First-principles data

formula, space group, method, result
Ba3SrCaO5, Cm, DFT-HSE06, highest phonon frequency at q = 0 for the cell used in the calculation 351.8 cm⁻¹
SnCGeSi5, #25, GFN1-xTB (tight binding), highest phonon frequency at q = 0 for the cell used in the calculation 600.2 cm⁻¹; mixing enthalpy with respect to Pmm2 Sn2GeSi5 and Pmm2 C2GeSi5 151.5 meV atom⁻¹